First-principles data

## triclinic V2InSbO6 (space group #1)
PBE+U results
computed gap between filled and empty bands at the mesh's k-points, which can be wider than the band gap (0 if under 0.1 eV): 0.00 eV